formula; symmetry; theory; permittivity at 633 nm (ε1); permittivity at 633 nm (ε2)
tetragonal TaV2Ga; P4/mmm; r2SCAN; 8.9; 29
tetragonal Ca3Pt2Au; P4/mmm; r2SCAN; -15; 13
tetragonal ScMn2Si2; I4/mmm; r2SCAN; 2.1; 19
orthorhombic LaYAl2; Imm2; r2SCAN; -2.3; 25
tetragonal LaPd2Bi2; P4/nmm; r2SCAN+rVV10; 1.7; 17
Pt2Si; I4/mmm; r2SCAN; -6.5; 18
orthorhombic CaBi2TaO8; Cmmm; r2SCAN; 5.0; 0.48
hexagonal Mg14GaBi; P-6m2; r2SCAN; -33; 19
tetragonal IrPd4Zn5; P4/mmm; r2SCAN; -7.1; 14
orthorhombic Ag4Zn3Ga4; Pmmm; r2SCAN; -23; 18
tetragonal Ti2AuGa; P4/mmm; r2SCAN; 2.9; 17
monoclinic AuGeSb; C2; r2SCAN+rVV10; 20; 39
rhombohedral Mg4ZnTa3N8; R-3m; r2SCAN; 6.5; 1.5
Zr5Mn4In; P4/mmm; r2SCAN; -2.2; 20
ScNi2In; P63/mmc; r2SCAN; 2.4; 17
monoclinic Y2Ru2Ge2C; C2/m; r2SCAN; 6.2; 16
monoclinic Ba3Rh2Sn4; C2/m; r2SCAN; 2.4; 15
tetragonal Ca2Pd3ZnGe4; P-4m2; r2SCAN; -10; 10
hexagonal TmAuIn; P-62m; r2SCAN; -1.7; 20
tetragonal ScIr2Si2; I4/mmm; r2SCAN; 4.3; 15
HfZrP2; P-3m1; r2SCAN; -2.5; 20
tetragonal PtAl4B; I41/amd; r2SCAN; 8.7; 10
VCoPdPt; I-4m2; r2SCAN; -4.7; 33
rhombohedral Ni6Sb; R-3m; r2SCAN; -4.6; 17
CaZn6Al; P4/mmm; r2SCAN; -17; 17
monoclinic Sc4NS; C2/m; r2SCAN; -1.8; 14
PdPtCuSn; F-43m; r2SCAN; -6.4; 8.3
tetragonal YZr2N3; I4/mmm; r2SCAN; -7.2; 1.7
Ca6Mg2O; Fm-3m; r2SCAN; -6.5; 8.6
cubic YCu3Rh4O12; Im-3; r2SCAN+U; 15; 5.6
MgTi3Ni4; R-3m; r2SCAN; 6.9; 13
orthorhombic V3W2Mo3; Immm; r2SCAN; -0.99; 28